Computed values

[DFT (r2SCAN)] Pd3Cu4Au (space group P4/mmm, No. 123): resistivity times mean free path along worst axis = 14.4 ×10⁻¹⁶ Ω m²
[DFT (r2SCAN)] Hf2ReRh (space group Fm-3m, No. 225): unscreened plasma energy of free electrons = 3.04 eV, lowest plasmon = 14.04 eV, plasmonic quality −ε1/ε2 at 633 nm = 0.07, sunlight absorbed by an opaque piece = 43 %, daylight through a 10 nm film = 24 %, mean interband ε2 from 800 to 2500 nm = 44
[DFT (r2SCAN)] Ag4Au3In (space group C2/m, No. 12): unscreened plasma energy of free electrons = 7.66 eV, least unscreened plasma energy over polarisations = 7.16 eV, plasmonic quality −ε1/ε2 at 633 nm = 2.7, sunlight absorbed by an opaque piece = 18 %, daylight through a 10 nm film = 43 %, width of hyperbolic range = 0.00 eV
[DFT (r2SCAN)] In3Se4 (space group R-3m, No. 166): superconducting temperature at other mu star (0.10) = 2.6 K, superconducting temperature at other mu star (0.16) = 1.4 K
[hybrid DFT (HSE06)] KTl3V2Cl9 (space group C2/m, No. 12): calculated least direct gap = 0.38 eV, calculated band gap with spin-orbit coupling = 0.34 eV
[r2SCAN+rVV10] C13H11N7O3 (space group P2/c, No. 13): electron density of states mass = 7.8 m_e, effective density of conduction states at 300 K = 5.4e+20 per cm³, distance to the next conduction band = 0.00 eV, hole density of states mass = 21 m_e, effective density of valence states at 300 K = 2.4e+21 per cm³, distance to the next valence band = 0.00 eV
[DFT (r2SCAN)] MnFeB (space group Pnma, No. 62): bulk modulus = 217 GPa
[r2SCAN+U+rVV10] TlCuMn2Cl8 (space group P-3, No. 147): band centre from the valence band top (filled shells, Mn 3d) = -2.87 eV, electrons per atom (filled shells, Cl 3p) = 5.5, band centre from the valence band top (filled shells, Cl 3p) = -2.26 eV